Computed values

formula	space group	method	result
Pt9Si (platinum silicide)	#83	DFT (r2SCAN)	cell volume (Z = 1) 150.5 Å³; volume per atom 15.05 Å³
TlKPb2I6	P4/mmm	DFT-PBE	unit cell volume 520.1 Å³; number of atoms in the cell 10